Q: What does r²SCAN give for GaSn2TaO6 in R3?
A: The D_calc is 5.84 g/cm³, the decomposition energy ΔEd (compound minus competing phases) is 56 meV per atom and the cohesive energy is 5.56 eV per atom.

Task: estimate the PBEsol result for Li2HfS2Se in C2/m.
Answer: D_calc 4.519 g/cm³, average nearest-neighbour interatomic distance 2.419 angstrom, lattice constant a 19.18 angstrom, length of lattice vector b 3.728 angstrom, c 6.899 angstrom and interaxial angle β in the conventional cell 92.00 °

Task: estimate the r²SCAN+U result for K2SrV3F12 in C2/m.
Answer: spontaneous magnetization 0.28 T

Q: What does HSE06 give for Cs2AcPuO6 in Fm-3m?
A: The calculated energy gap is 3.0 eV.